Simulation summary

crystal & symmetry & system & method & remark & result \\
\hline
CrMnSi2 & P21 & - & r2SCAN & - & crystal density 5.70 g/cm3; ΔE vs. competing phases 42 meV/atom; cohesion energy 4.27 eV per atom; electronic DOS g(E$_{F}$) 0.20 per eV per atom \\
Ba2BiTaO6 & R-3 & Li substituting for Ta, 1 in 4 & PBEsol & doubtful & total magnetic moment per cell 0.123 μ_B; largest local spin magnetic moment μ$_{spin}$ 0.012 μ_B \\
C$_{6}$H$_{8}$Ag$_{2}$N$_{4}$O$_{6}$S & P$\bar{1}$, triclinic & - & r²SCAN+rVV10 & - & average atomic basin volume of silver from Bader analysis 19.5 Å3; average atomic basin volume of carbon from Bader analysis 8.8 Å3; average atomic basin volume of oxygen from Bader analysis 16.8 Å3; average atomic basin volume of nitrogen from Bader analysis 11.6 Å3; average atomic basin volume of hydrogen from Bader analysis 3.5 Å3; average atomic basin volume of sulfur from Bader analysis 3.6 Å3 \\
alpha-NbO2 & I41/a & C on O's site, site 16f at 0.01 0.37 0.99 & DD-RSH-CAM & further charges may be stable; The perfect crystal gains by a distortion that a defect or a carrier set off in another calculation, so it is probably unstable at 0 K, and these numbers are for the undistorted form & zero-phonon line for hole capture in charge state -1 0.92 eV; relaxation energy for hole capture in charge state -1 0.56 eV; average vibrational quantum for hole capture by a center of charge -1 62 meV; lower limit of the Huang-Rhys parameter for hole capture at q = -1 9.0; classical energy barrier for hole capture by multiphonon emission at charge -1 0.06 eV \\
Ba$_{5}$In$_{4}$Te$_{4}$S$_{7}$ & Imm2, orthorhombic & - & r²SCAN, static, by perturbation theory & - & maximum static SHG coefficient for parallel polarizations 10.42 pm/V; powder-averaged static SHG coefficient 5.95 pm/V \\
BaCa(SeO$_{4}$)$_{2}$ & R$\bar{3}$, rhombohedral & - & r2SCAN & - & density of states effective mass for electrons 0.58 m_e; effective density of states for electrons at room temperature 1.1e+19 cm⁻³; energy difference between the first and second conduction bands 1.20 eV; effective mass (holes) 4.9 m_e; valence-band density-of-states effective mass 7.3 m_e; effective valence band density of states (300 K) 5e+20 cm⁻³ \\
Nb$_{3}$Ge$_{2}$ & P4/mbm, tetragonal & - & r²SCAN+rVV10 & - & net magnetization 0.0 μ_B/atom \\
Y$_{4}$C$_{7}$ & P2$_{1}$/c, monoclinic & negative charge carriers (e⁻) & r²SCAN + SOC & The undoped crystal's own electrons and holes change the coefficient by 10 μV/K or more up to 10¹⁹ per cm³ at 300 K, up to 10¹⁹ at 600 K and up to 10²⁰ at 900 K, and the second set's often at heavier doping and lower temperature too. Those values hang on the gap, and on giving electrons and holes the same relaxation time. r2SCAN usually makes a gap too narrow. HSE06 gives these bands a gap of 0.33 eV & maximum PF/τ at room temperature 4.3 ×10¹⁰ W/(m K² s); maximum PF/τ at 600 K 14 ×10¹⁰ W/(m K² s); maximum PF/τ at 900 K 26 ×10¹⁰ W/(m K² s) \\
NbPd6Zn & P4/mmm & - & r2SCAN & - & optical dielectric constant (real part, 633 nm) 9.0; imaginary permittivity ε″ at 633 nm 39 \\
P63/mmc Cd(10-10) on P63cm YInO3(11-20) & - & - & r²SCAN+rVV10 & - & minimum atom–atom distance between film and substrate 2.24 Å; interface dipole barrier 0.390 eV \\
Ti$_{7}$W$_{6}$O$_{30}$ & P3, trigonal & - & r2SCAN & the magnetic order is undecided & net magnetization 0.0 μ_B/atom \\
CaFe$_{12}$B$_{6}$ & R$\bar{3}$m, rhombohedral & - & r2SCAN & - & orbital-resolved DOS at E$_{F}$ for Ca 3d (eV⁻¹ per Ca atom) 0.27; orbital-resolved DOS at E$_{F}$ for Fe 3d (eV⁻¹ per Fe atom) 0.61; orbital-resolved DOS at E$_{F}$ for B 2p (eV⁻¹ per B atom) 0.21 \\
ReTe$_{2}$Cl$_{12}$ & P$\bar{1}$, triclinic & - & r²SCAN+rVV10 & - & calculated direct band gap 1.65 eV; calculated energy gap including spin-orbit interaction 1.41 eV \\
vivianite-type Ni$_{3}$(PO$_{4}$)$_{2}$·8H$_{2}$O & - & - & r²SCAN+U+rVV10 & - & ratio of bulk modulus to shear modulus 1.71; speed of sound (longitudinal) 5.88 km s⁻¹; sound velocity v$_{T}$ (shear mode) 3.37 km s⁻¹; average elastic wave velocity v$_{m}$ 3.75 km s⁻¹; T$_{Debye}$ 566 K; minimum lattice contribution to the thermal conductivity 1.8 W/mK \\
ScBi$_{2}$SbS$_{6}$ & P1, triclinic & - & r2SCAN & - & volume per atom 26 Å³ per atom \\
MgSe & P$\bar{4}$3m, cubic & - & r2SCAN & - & net magnetization 0.0 μ_B/atom \\
CaZn2 & Imma & - & rev-vdW-DF2 & - & single-crystal elastic constant C33 70.6 GPa; single-crystal elastic constant C44 22.2 GPa; single-crystal elastic constant C66 16.4 GPa \\
Mg$_{2}$B$_{25}$ & P$\bar{4}$n2, tetragonal & - & r2SCAN & without LO-TO splitting & maximum zone-center phonon frequency (no LO-TO splitting) 1111 cm⁻¹ \\
LiGdCl$_{4}$ & I4$_{1}$/a, tetragonal & - & r2SCAN & - & magnetization 0.59 T \\
CsRbCaH4 & I4mm & - & PBE0 & - & calculated minimum direct band gap 4.958 eV \\
KHgTe & C2/m, monoclinic & - & LDA & - & hole conductivity effective mass (directional harmonic mean) 0.690 m_e \\
Ca$_{2}$NiTeO$_{6}$ & P2$_{1}$/c, monoclinic & at T = 600 K & r²SCAN+U & - & phonon thermal conductivity (κ$_{ph}$) 3.0 W/mK; monoisotopic lattice thermal conductivity 3.0 W/mK; phonon thermal conductivity for a grain size of 100 nm 2.6 W/mK; lattice contribution to the thermal diffusivity 0.90 mm²/s; constant-volume volumetric heat capacity ρc_v 3.31 MJ/(m³ K); heat-capacity-weighted anharmonic linewidth-to-frequency ratio in percent 4.5 \\
VNiRuIr & Pmmm, orthorhombic & - & r2SCAN & - & DOS at the Fermi level 0.52 per eV per atom \\
Ba$_{3}$Ga$_{4}$Ge$_{4}$ & C2/m, monoclinic & - & r2SCAN & - & Ge 4s orbital occupancy per atom 1.4; germanium 4s band centre (filled states only, Fermi level at zero) -8.71 eV; Ge 4p orbital occupancy per atom 3.1; germanium 4p band centre (filled states only, Fermi level at zero) -3.02 eV \\
PbGeAs$_{2}$ & I$\bar{4}$2d, tetragonal & - & r2SCAN & doubtful: differences from other cells or methods may come from unequal k-meshes, smearings or other settings & lowest q = 0 optical phonon frequency ν$_{opt}$ (minus sign if imaginary) 38.21 cm⁻¹ \\
BaPdP$_{2}$ & Cmcm, orthorhombic & - & r2SCAN & - & volume per atom 21 Å³ per atom \\
TiTaHfAl5 & P4/mmm & - & HSE06 & - & single-crystal elastic constant C33 234.9 GPa; single-crystal elastic constant C44 101.7 GPa; Poisson's ratio (Voigt–Reuss–Hill average) 0.214; longitudinal wave velocity of the polycrystalline aggregate 5.959 km s⁻¹; transverse elastic wave velocity in the polycrystal 3.595 km s⁻¹; Debye temperature (elastic) 463.4 K \\
Ag$_{2}$ReCl$_{6}$ & R$\bar{3}$, rhombohedral & - & r²SCAN+rVV10 & - & mean on-site force constant Φ$_{ii}$ of Ag 41 N/m; mean on-site force constant Φ$_{ii}$ of Re 315 N/m; mean on-site force constant Φ$_{ii}$ of Cl 96 N/m \\
Sc$_{2}$Ru$_{3}$Ga$_{2}$ & C2/m, monoclinic & - & r2SCAN & - & DOS at the Fermi level 0.26 per eV per atom \\
C$_{16}$H$_{16}$Se$_{4}$ & P2$_{1}$/c, monoclinic & - & r²SCAN+rVV10 & - & average QTAIM charge of Se 0.43 e \\
LiSr$_{3}$NbO$_{6}$ & R$\bar{3}$c, rhombohedral & hole transport & r²SCAN + SOC & - & S at carrier concentration 1e+18 cm⁻³ and T = 600 K 805 μV/K; S at carrier concentration 1e+19 cm⁻³ and T = 600 K 606 μV/K; S at carrier concentration 1e+20 cm⁻³ and T = 600 K 408 μV/K; S at carrier concentration 1e+21 cm⁻³ and T = 600 K 214 μV/K \\
Sr$_{3}$Mo$_{2}$O$_{7}$ & Immm, orthorhombic & - & r²SCAN+U & - & stiffness coefficient c$_{11}$ 369 GPa; stiffness coefficient c$_{12}$ 63.8 GPa; stiffness coefficient c$_{13}$ 87.7 GPa; stiffness coefficient c$_{22}$ 276 GPa; stiffness coefficient c$_{23}$ 96.1 GPa; stiffness coefficient c$_{33}$ 262 GPa \\